Calculated properties

Crystal; Functional; Remark; Result
WSe2 monolayer/In(101) interface; r2SCAN+rVV10; -; "unrelaxed work of adhesion 0.396 J m-2; equilibrium interlayer distance d_eq 3.36 Å; WF of the contact 3.92 eV; VL shift on addition of the two-dimensional layer 0.0659 eV"
GaSe monolayer/Cu(110) interface; r2SCAN+rVV10; -; "unrelaxed work of adhesion 0.716 J m-2; equilibrium interlayer distance d_eq 2.323 Å; WF of the contact 4.484 eV; VL shift on addition of the two-dimensional layer -0.463 eV"
arsenene monolayer/Sb(01-12) interface; r2SCAN+rVV10; -; "unrelaxed work of adhesion 0.357 J m-2; equilibrium interlayer distance d_eq 3.35 Å; WF of the contact 4.21 eV; VL shift on addition of the two-dimensional layer 0.0857 eV"
WSi2N4 monolayer/TiSe2 interface; r2SCAN+rVV10; -; "unrelaxed work of adhesion 0.299 J m-2; equilibrium interlayer distance d_eq 3.38 Å; WF of the contact 5.45 eV; VL shift on addition of the two-dimensional layer -0.301 eV"
SnS2 monolayer/NiTe2 interface; r2SCAN+rVV10; -; "unrelaxed work of adhesion 0.272 J m-2; equilibrium interlayer distance d_eq 3.351 Å; WF of the contact 4.641 eV; VL shift on addition of the two-dimensional layer 0.576 eV"
PdSe2 monolayer/1T-TaS2 interface; r2SCAN+rVV10; -; "unrelaxed work of adhesion 0.308 J m-2; equilibrium interlayer distance d_eq 2.995 Å; WF of the contact 5.193 eV"
PtS2 monolayer/Zn(0001) interface; r2SCAN+rVV10; -; "unrelaxed work of adhesion 0.642 J m-2; equilibrium interlayer distance d_eq 2.822 Å; WF of the contact 4.232 eV; VL shift on addition of the two-dimensional layer 0.664 eV"
Bi2Se3 monolayer/WSi2(110) interface; r2SCAN+rVV10; the sheet didn't stay whole; "unrelaxed work of adhesion 1.188 J m-2; equilibrium interlayer distance d_eq 2.516 Å; WF of the contact 4.324 eV"